{"compound": "(130) Cs4 I5 In1 surface", "space_group": "I4", "method": "r²SCAN+rVV10", "CO adsorption energy with the functional used in this calculation [eV]": -0.188, "bond length of adsorbed CO [Å]": 1.127}